* CdZnSe2 [Pnma], (015) surface, ending in Zn over Se, from the bulk band edges: r2SCAN+rVV10 CBM depth below vacuum 4.32 eV
* molybdenum oxide MoO3 [R3c], (11-20) facet, outermost layer half a layer of O, subsurface half a layer of O and O, from the bulk band edges: HSE06 CBM depth below vacuum 6.00 eV [experiment: MoO3 (Pnma): surface electron affinity = 6.4 eV]
* Ni2Te3O8 [C2/c], (001) facet, outermost layer O, subsurface Te, from the bulk band edges: HSE06 CBM depth below vacuum 2.01 eV
* bismuth cobalt aluminum oxide Bi4CoAl7O18 [P2], (001) facet, outermost layer Bi (out of BiAl), subsurface 2 O, Al (out of BiAl), O, O and CoAlO, from the bulk band edges: r2SCAN+U CBM depth below vacuum 2.70 eV
* SrCuSF [P4/nmm], (100) facet, t_film = 5.8 Å: r2SCAN CBM depth below vacuum 2.40 eV
* scandium selenide Sc2Se3 [R-3m], 2D sheet, 1-layer-thick film: vdW-DF CBM depth below vacuum 4.77 eV
* AgBiP2S6 [P-1], (01-1) facet, outermost layer S, subsurface S and 2 S, from the bulk band edges: r2SCAN+rVV10 CBM depth below vacuum 4.65 eV
* Ga2Si2O7 [P21/c], (001) facet, outermost layer half a layer of O, subsurface GaO, from the bulk band edges: HSE06 CBM depth below vacuum 4.29 eV
* SrSiO3 [P-1], (011) facet, outermost layer O, subsurface Sr, from the bulk band edges: r2SCAN CBM depth below vacuum 1.33 eV
* scandium tantalum oxide ScTaO4 [Pmn21], (100) facet, t_film = 7.8 Å: r2SCAN+rVV10 CBM depth below vacuum 2.66 eV
* CaSe2O5 [Pbca], (011) surface, ending in half a plane of O over half a plane of O and Se, from the bulk band edges: r2SCAN CBM depth below vacuum 2.57 eV
* hafnium titanium sulfide HfTiS4 [C2/m], (100) facet, outermost layer 2 S, subsurface HfTi, from the bulk band edges: r2SCAN+rVV10 CBM depth below vacuum 5.82 eV
* lithium hafnium bromide Li2HfBr6 [P-31m], 2D sheet, 1-layer-thick film: r2SCAN+D3(BJ) CBM depth below vacuum 3.82 eV
* Ba2LaAg5S6 [C2/m], (10-1) surface, ending in Ag over AgS, from the bulk band edges: r2SCAN CBM depth below vacuum 3.14 eV
* yttrium silver selenide YAgSe2 [P-421m], (001) facet, outermost layer 2 Se, subsurface Y, from the bulk band edges: r2SCAN CBM depth below vacuum 3.77 eV
* cesium rubidium osmium oxide CsRbOsO4 [I-4], (100) facet, t_film = 6.6 Å: HSEsol+SOC CBM depth below vacuum 1.84 eV
* strontium osmium oxide SrOsO3 [C2/m], (001) facet, t_film = 8.2 Å: r2SCAN CBM depth below vacuum 4.06 eV
* Mg-Zr-Ni-Bi compound MgZrNi2Bi2 [I-42d], (110) facet, outermost layer MgZrNi2Bi2, subsurface MgZrNi2Bi2, from the bulk band edges: HSE06 CBM depth below vacuum 3.52 eV
* CuIrSiS4 [Imma], (011) facet, outermost layer half a layer of Ir, subsurface Cu, from the bulk band edges: HSE06 CBM depth below vacuum 3.18 eV
* zirconium sulfide ZrS2 [Fd-3m], (001) facet, t_film = 5.1 Å: HSE06 CBM depth below vacuum 4.38 eV
* Ba2Zn3As2O2 [I4/mmm], (101) surface, ending in half a plane of ZnO over As, from the bulk band edges: HSE06 CBM depth below vacuum 3.21 eV
* strontium aluminum arsenide Sr3Al2As4 [C2/c], (110) facet, outermost layer Sr, subsurface As, from the bulk band edges: HSE06 CBM depth below vacuum 1.62 eV
* As2S3O12 [P21/c], (001) facet, outermost layer O, subsurface 2 O, from the bulk band edges: r2SCAN+rVV10 CBM depth below vacuum 3.73 eV
* copper bismuth sulfide CuBiS2 [Fdd2], (100) facet, t_film = 7.6 Å: HISS CBM depth below vacuum 3.09 eV